First-principles data

r²SCAN predicts that rhombohedral ZnS (R3m) has a linear pressure coefficient of Eg of 58.7 meV/GPa, a calculated change in band gap per unit volumetric strain of -4.61 eV, a calculated hydrostatic deformation potential of the lowest direct gap (dE/d ln V) of -4.61 eV and an incompressibility K of 78.5 GPa. As measured, ZnS (cubic, F-43m) has a bulk modulus of 76.5 GPa (single crystal, 293 K, from single-crystal elastic constants). As measured, ZnS (β, F-43m) has a pressure slope of the gap of 57 meV/GPa.